We ran r2SCAN shifted to the HSE06 gap on MoSc2Sr3O9 [C2/m] and found that its onset of direct absorption at 1 per μm is 3.23 eV, its calculated onset above band gap is 0.07 eV, its onset of direct absorption at 10 per μm is 3.58 eV, its direct absorption at 589 nm is 0.00 per μm and its efficiency of an ideal solar cell 0.5 μm thick by direct absorption is 2.7 %. We ran r2SCAN+rVV10 shifted to the HSE06 gap on C3H7ClOSn [P21/c] and found that its onset of direct absorption at 1 per μm is 4.35 eV, its calculated onset above band gap is 0.24 eV, its onset of direct absorption at 10 per μm is 4.58 eV, its direct absorption at 589 nm is 0.00 per μm and its efficiency of an ideal solar cell 0.5 μm thick by direct absorption is 0.0 %. When PbO2Br2 [C2/m] is calculated with r2SCAN+rVV10 shifted to the HSE06 gap, the onset of direct absorption at 1 per μm is 3.94 eV, the calculated onset above band gap is 0.37 eV, the onset of direct absorption at 10 per μm is 4.91 eV, the direct absorption at 589 nm is 0.00 per μm and the efficiency of an ideal solar cell 0.5 μm thick by direct absorption is 0.0 %. When RbDySe2O8 [P-3] is calculated with r2SCAN shifted to the HSE06 gap (remark: 4f levels left out), the onset of direct absorption at 1 per μm is 6.71 eV, the calculated onset above band gap is 0.55 eV, the onset of direct absorption at 10 per μm is 7.17 eV, the direct absorption at 589 nm is 0.00 per μm and the efficiency of an ideal solar cell 0.5 μm thick by direct absorption is 0.0 %.